{"compound": "Hg2Na", "space_group": "Fd-3m", "system": "same cell size and shape as NaAg2", "method": "DFT (LDA)", "lowest optical phonon at the zone centre (negative if imaginary) [cm⁻¹]": -35.47}